First-principles data

* La2RhPd3Ga4 (space group P-4m2): r²SCAN nearest-neighbour Pd–Ga distance 2.51 Å, nearest-neighbour Rh–Ga distance 2.51 Å, nearest-neighbour La–Pd distance 3.30 Å
* Sc2NiSn6 (space group Cmmm): r²SCAN nearest-neighbour Ni–Sn distance 2.67 Å, minimum Sn–Sn interatomic distance 2.92 Å, nearest-neighbour Sc–Sn distance 3.08 Å
* Na2Nb4O7(SeO3)4 (space group P-1): r²SCAN nearest-neighbour Se–O distance 1.66 Å, nearest-neighbour Nb–O distance 1.80 Å, nearest-neighbour Na–O distance 2.36 Å
* Rb2UHfS6 (space group R-3m): r2SCAN+rVV10 nearest-neighbour Hf–S distance 2.48 Å, nearest-neighbour U–S distance 2.53 Å, nearest-neighbour Rb–S distance 3.57 Å
* LaPt2Al (space group Pnma): r²SCAN nearest-neighbour Pt–Al distance 2.49 Å, nearest-neighbour La–Pt distance 3.06 Å
* Na2MgSnBr6 (space group R3): r2SCAN+rVV10 nearest-neighbour Mg–Br distance 2.65 Å, nearest-neighbour Na–Br distance 2.87 Å, nearest-neighbour Sn–Br distance 2.91 Å
* C12H10N2O5 (space group P-1): r2SCAN+rVV10 nearest-neighbour H–O distance 1.02 Å, nearest-neighbour H–N distance 1.04 Å, nearest-neighbour C–H distance 1.08 Å, nearest-neighbour O–N distance 1.24 Å, nearest-neighbour C–O distance 1.25 Å, nearest-neighbour C–N distance 1.34 Å
* Hf2Zn3Al (space group Pmm2): r²SCAN minimum Zn–Zn interatomic distance 2.46 Å, nearest-neighbour Zn–Al distance 2.49 Å, nearest-neighbour Hf–Zn distance 2.91 Å
* YZrPt (space group Pnma): r²SCAN nearest-neighbour Zr–Pt distance 2.67 Å, nearest-neighbour Y–Pt distance 2.88 Å
* Y3Co6Al2 (space group Im-3m): r²SCAN nearest-neighbour Co–Al distance 2.48 Å, nearest-neighbour Y–Co distance 2.78 Å
* Fr2CuTaS4 (space group Fddd): r2SCAN+rVV10 nearest-neighbour Ta–S distance 2.29 Å, nearest-neighbour Cu–S distance 2.33 Å, nearest-neighbour Fr–S distance 3.62 Å
* Pd12Cu6Sb (space group R-3): r²SCAN nearest-neighbour Pd–Cu distance 2.65 Å, minimum Pd–Pd interatomic distance 2.65 Å, nearest-neighbour Pd–Sb distance 2.76 Å